| Compound | Space group | Method | Average volume per atom [Å³/atom] |
|---|---|---|---|
| PdTiBa2O6 | #225 | rSCAN | 12.8 |